Calculated properties

Within r2SCAN, VTa4Ge3 (I4/mcm, #140) is found to have a total magnetic moment per formula unit of 0.00 μB.
HoCo2Si2 (I4/mmm) was studied in PBE (remark: 4f moments left out), where its magnetic moment equals 0.00 μB per formula unit.